* orthorhombic barium actinium titanium nitride (BaAc2TiN4) in Cmcm: DFT-r2SCAN per-atom electron population of the occupied Ba(5p) states 5.9, barium 5p band centre (filled states only, valence band top at zero) -12.93 eV, per-atom electron population of the occupied Ac(6d) states 1.5, actinium 6d band centre (filled states only, valence band top at zero) -1.92 eV, per-atom electron population of the occupied Ac(5f) states 0.4, actinium 5f band centre (filled states only, valence band top at zero) -1.93 eV
* hexagonal KZnCO3F in P-6c2: DFT-r2SCAN per-atom electron population of the occupied K(3p) states 6.0, potassium 3p band centre (filled states only, valence band top at zero) -11.08 eV, per-atom electron population of the occupied Zn(3d) states 10, zinc 3d band centre (filled states only, valence band top at zero) -3.96 eV, per-atom electron population of the occupied C(2p) states 1.4, carbon 2p band centre (filled states only, valence band top at zero) -6.03 eV
* Y2Ni4AuGe3 in P-4m2: DFT-r2SCAN per-atom electron population of the occupied Ge(4s) states 1.4, normalized first moment of the occupied Ge 4s projected density of states about EF -9.26 eV, per-atom electron population of the occupied Ge(4p) states 3.2, normalized first moment of the occupied Ge 4p projected density of states about EF -3.49 eV
* hexagonal intermetallic Mg3RuRh2Ga3 in P-62m: DFT-r2SCAN per-atom electron population of the occupied Ga(4p) states 2.4, normalized first moment of the occupied Ga 4p projected density of states about EF -3.37 eV
* monoclinic thallium indium neptunium sulfide (Tl3InNp2S6) in C2/m: r2SCAN+rVV10 per-atom electron population of the occupied Tl(6s) states 1.9, normalized first moment of the occupied Tl 6s projected density of states about EF -5.32 eV, per-atom electron population of the occupied Tl(6p) states 0.9, per-atom electron population of the occupied In(5s) states 0.9, normalized first moment of the occupied In 5s projected density of states about EF -7.04 eV, per-atom electron population of the occupied In(5p) states 1.5
* tetragonal Tb4Si2O7S3 in I41/amd: DFT-r2SCAN per-atom electron population of the occupied S(3p) states 4.8, sulfur 3p band centre (filled states only, valence band top at zero) -1.65 eV
* V12NiSi3 in Pmmm: DFT-r2SCAN per-atom electron population of the occupied V(3d) states 4.0, normalized first moment of the occupied V 3d projected density of states about EF -1.69 eV, per-atom electron population of the occupied Ni(3d) states 8.7, normalized first moment of the occupied Ni 3d projected density of states about EF -2.83 eV, per-atom electron population of the occupied Si(3p) states 3.2, normalized first moment of the occupied Si 3p projected density of states about EF -3.67 eV
* Mg3TiCo2 in Fd-3m: DFT-r2SCAN per-atom electron population of the occupied Ti(3d) states 3.2, normalized first moment of the occupied Ti 3d projected density of states about EF -1.72 eV, per-atom electron population of the occupied Co(3d) states 8.0, normalized first moment of the occupied Co 3d projected density of states about EF -1.79 eV
* CsLiGd2O4 in Cmcm: DFT-r2SCAN per-atom electron population of the occupied Cs(5p) states 5.9, cesium 5p band centre (filled states only, valence band top at zero) -6.99 eV, per-atom electron population of the occupied Gd(5d) states 1.3, gadolinium 5d band centre (filled states only, valence band top at zero) -1.87 eV, per-atom electron population of the occupied Gd(4f) states 7.1, gadolinium 4f band centre (filled states only, valence band top at zero) -2.18 eV
* orthorhombic InSc4SbO in Cmcm: DFT-r2SCAN per-atom electron population of the occupied Sc(3d) states 1.8, normalized first moment of the occupied Sc 3d projected density of states about EF -2.22 eV, per-atom electron population of the occupied In(5s) states 1.3, normalized first moment of the occupied In 5s projected density of states about EF -6.05 eV, per-atom electron population of the occupied In(5p) states 2.9, normalized first moment of the occupied In 5p projected density of states about EF -1.84 eV
* tetragonal neptunium manganese germanide (NpMn2Ge2) in I4/mmm: DFT-r2SCAN per-atom electron population of the occupied Np(6d) states 2.5, normalized first moment of the occupied Np 6d projected density of states about EF -2.85 eV, per-atom electron population of the occupied Np(5f) states 4.1, normalized first moment of the occupied Np 5f projected density of states about EF -1.00 eV, per-atom electron population of the occupied Mn(3d) states 5.6, normalized first moment of the occupied Mn 3d projected density of states about EF -3.03 eV
* tetragonal chromium zirconium titanium oxide (CrZrTiO6) in P42nm: r2SCAN+U per-atom electron population of the occupied Cr(3d) states 3.9, chromium 3d band centre (filled states only, valence band top at zero) -3.09 eV, per-atom electron population of the occupied Zr(4d) states 1.7, zirconium 4d band centre (filled states only, valence band top at zero) -3.81 eV, per-atom electron population of the occupied Ti(3d) states 1.8, titanium 3d band centre (filled states only, valence band top at zero) -3.69 eV
* monoclinic Rh2Y6Te3S in C2/m: r2SCAN+rVV10 per-atom electron population of the occupied Te(5p) states 4.6, normalized first moment of the occupied Te 5p projected density of states about EF -3.64 eV, per-atom electron population of the occupied S(3p) states 4.7, normalized first moment of the occupied S 3p projected density of states about EF -4.86 eV
* rhombohedral francium potassium copper arsenide (FrK2Cu3As2) in R-3m: r2SCAN+rVV10 per-atom electron population of the occupied As(4p) states 4.5, arsenic 4p band centre (filled states only, valence band top at zero) -1.93 eV
* tetragonal intermetallic NiIrGaAl in P4mm: DFT-r2SCAN per-atom electron population of the occupied Ni(3d) states 8.9, normalized first moment of the occupied Ni 3d projected density of states about EF -2.35 eV, per-atom electron population of the occupied Ir(5d) states 8.1, normalized first moment of the occupied Ir 5d projected density of states about EF -3.67 eV, per-atom electron population of the occupied Ga(4s) states 1.0, normalized first moment of the occupied Ga 4s projected density of states about EF -8.34 eV
* tetragonal lanthanum rhodium iridium silicide (La2Rh3IrSi4) in P-4m2: DFT-r2SCAN per-atom electron population of the occupied Ir(5d) states 8.0, normalized first moment of the occupied Ir 5d projected density of states about EF -3.73 eV, per-atom electron population of the occupied Si(3p) states 2.7, normalized first moment of the occupied Si 3p projected density of states about EF -3.91 eV